Simulation summary

Ca2CrO4 (I4/mmm) by r2SCAN+rVV10 (remark: another spin order may be lower) => total magnetic moment per formula unit 2.00 μB
CaMn2O12Si4 (P1) by r2SCAN+U => magnetic moment 0.00 μB/formula unit